formula, space group, theory, band center of the strongest IR absorption [cm^-1], intensity of the strongest infrared line [km/mol], infrared intensity sum [km/mol], highest infrared-active longitudinal optical mode frequency [cm^-1], experiment
SnZnF₆, R3̄, r2SCAN meta-GGA, 559, 663, 1826, 637, -
MgCuAgF₆, P3̄1c, r2SCAN and HSE06, 419, 1649, 2537, 500, -
WCaSrBaO₆, Cm, r2SCAN meta-GGA, 567, 1319, 10268, 825, -
MgNb2O6, Pbcn, r2SCAN meta-GGA, 526, 1261, 11215, 905, -
Sr2SnO2S2, C2/m, r2SCAN meta-GGA, 163, 949, 3979, 672, -
NiBi₂YO₆, R3, r2SCAN+U and HSE06, 256, 2915, 9710, 565, -
sarcopside-type Co₃P₂O₈, -, r2SCAN+U and HSE06, 1045, 1724, 8158, 1151, -
Al₂Ba₃N₄, Pnna, r2SCAN meta-GGA, 530, 2256, 9811, 716, -
zincblende BN, -, r2SCAN meta-GGA, 1044, 1884, 1884, 1302, zone-centre LO phonon 1310 cm⁻¹ (cubic)
CrZnLa₂O₆, P1̄, r2SCAN+U and HSE06, 235, 1351, 11416, 713, -
KSb₂, C2/m, r2SCAN+rVV10 and r2SCAN, 133, 70.4, 212, 172, -
Ba₂TeF₂, I4/mmm, r2SCAN+rVV10 and r2SCAN, 208, 581, 1249, 337, -